- intermetallic Ta2Al3 [No. 139]: r2SCAN meta-GGA cell volume V (Z = 2) 164.7 Å³, volume per atom 16.47 Å³
- YHI2 [No. 160]: r2SCAN+D3(BJ) unit cell volume (hexagonal axes, 12 atoms) 319.7 Å³
- NiCuBC [No. 38]: DFT (PBEsol) unit cell volume (8 atoms) 66.55 Å³
- Ga6Ge2SiS3 [No. 33]: r2SCAN meta-GGA unit cell volume 1050 Å³, number of formula units Z 4
- intermetallic SrPtZnAl2 [No. 107]: HSE06 hybrid DFT unit cell volume 206.4 Å³, number of formula units Z 2
- La2PdZnAs2O2 [No. 115]: r2SCAN meta-GGA conventional cell volume 150.4 Å³, number of formula units Z 1
- MgScNO [No. 51]: MACE-MPA-0 (machine-learned potential) unit cell volume (8 atoms) 100.3 Å³
- Zn2Cd2SeTe3 [No. 160]: SCAN cell volume (hexagonal axes) 716.0 Å³, number of formula units Z 3
- elemental bismuth [No. 62]: r2SCAN+rVV10 unit cell volume (16 atoms) 554.9 Å³, volume per atom 34.68 Å³
- BaSb2Cr2O8 [No. 148]: PBE+U cell volume (hexagonal axes, 39 atoms) 574.5 Å³, volume per atom 14.73 Å³
- copper ruthenium oxide Cu2RuO6 [No. 136]: r2SCAN meta-GGA unit cell volume 176.8 Å³, number of atoms in the cell 18, volume per atom 9.820 Å³
- tausonite (strontium titanium oxide): revPBE cell volume (5 atoms) 62.21 Å³, volume per atom 12.44 Å³
- alpha-quartz-type boron arsenate: r2SCAN meta-GGA unit-cell volume (18 atoms) 187.2 Å³
- strontium zinc aluminum silicide SrZn2AlSi [No. 44]: PET-OMat-S (machine-learned potential) unit cell volume 200.3 Å³, number of formula units Z 2, volume per atom 20.03 Å³
- molybdenum: DFT (PBE) cell volume (2 atoms) 31.65 Å³
- Cs4SeS5 [No. 8]: PET-MAD-S 1.6 (machine-learned potential) unit cell volume 705.9 Å³, number of formula units Z 2
- strontium copper cobalt silicide Sr2CuCoSi2 [No. 115]: SevenNet-0 (machine-learned potential) unit cell volume 144.3 Å³, number of formula units Z 1
- magnesium nickel silicide MgNi3Si2 [No. 194]: DFT (PBEsol) unit-cell volume 145.8 Å³, number of formula units Z 2
- palladium nickel silicide PdNiSi2 [No. 31]: DFT (PBE) volume of the unit cell 110.3 Å³, number of atoms in the cell 8, volume per atom 13.79 Å³
- Mg5Zn [R32]: DFT (PBEsol) cell volume V (hexagonal axes) 372.3 Å³, number of formula units Z 3, volume per atom 20.68 Å³
- cobalt palladium silicide Co2PdSi2 [No. 127]: r2SCAN meta-GGA conventional cell volume 115.4 Å³, number of atoms in the cell 10
- InGa3P2Sb2 [No. 35]: r2SCAN meta-GGA volume of the conventional unit cell (16 atoms) 411.8 Å³
- terbium nickel silicide TbNiSi3 [No. 65]: r2SCAN meta-GGA volume of the conventional unit cell (20 atoms) 325.8 Å³
- krypton [No. 194]: DFT-LDA cell volume (2 atoms) 75.09 Å³, volume per atom 37.54 Å³